{"formula": "PdAuSn8", "sg": "C222", "xc": "PBE", "conventional cell volume [Å³]": 511.9, "number of atoms in the cell": 20}
{"formula": "CuF6Ge", "sg": "P-1, triclinic", "xc": "r²SCAN", "unit cell volume (8 atoms) [Å³]": 93.44, "volume per atom [Å³]": 11.68}